First-principles data

Hg2Mg3S4Se in R3m; r²SCAN; E_form -1.07 eV/atom